Simulation summary

When orthorhombic BaYAuTe2Se [Cmcm, No. 63] is calculated with r2SCAN+rVV10, the net moment per formula unit is 0.00 μB.

When orthorhombic Mg3Te2Se [Cmc21, No. 36] is calculated with r2SCAN+rVV10, the net moment is 0.00 μB per formula unit.

When trigonal Mo2Ga3Al7 [P321, No. 150] is calculated with r2SCAN, the magnetic moment per formula unit is 0.00 μB.

We ran HSE06 on tetragonal Fe5CoNi4 [P4/m, No. 83] and found that its total magnetic moment is 20.38 μB per formula unit.

When rhombohedral KPo4Te3 [R-3m, No. 166] is calculated with r2SCAN+rVV10 (remark: the magnetic order is undecided), the net moment is 1.00 μB per formula unit.

We ran HSE06 on rhombohedral LiSc(CO3)2 [R-3, No. 148] and found that its net moment per formula unit is 0.00 μB.

When tetragonal Mn6NiAlC2 [P4/mmm, No. 123] is calculated with PBEsol (remark: another spin order may be lower), the net magnetic moment is 9.65 μB per formula unit.

We ran PBE on orthorhombic ThPt [Pnma, No. 62] and found that its magnetic moment is 0.00 μB per formula unit.

We ran WC on Mn2CoAl [F-43m] and found that its total spin moment is 7.44 μB/formula unit.

When hexagonal CuReN2 [P-6m2, No. 187] is calculated with r2SCAN, the total spin moment is 0.00 μB per formula unit.

We ran optB86b-vdW on orthorhombic ScInS3 [Cmc21, No. 36] and found that its net magnetic moment is 0.00 μB/formula unit.

When monoclinic TmCuMo2O8 [C2/c, No. 15] is calculated with r2SCAN (remark: 4f moments left out), the net moment is 0.00 μB/formula unit.

We ran HSE06+D3 on rhombohedral CaCu3As2 [R-3m, No. 166] and found that its total magnetic moment is 0.00 μB/formula unit.

We ran HSE06 on orthorhombic SrHgNb2O7 [Imma, No. 74] and found that its magnetic moment per formula unit is 0.00 μB.

When tetragonal CsInBi [P4/nmm, No. 129] is calculated with r2SCAN+rVV10, the net magnetic moment per formula unit is 0.00 μB.

When triclinic CoSb2Te5 [P1, No. 1] is calculated with r2SCAN+rVV10, the magnetic moment is 0.00 μB per formula unit.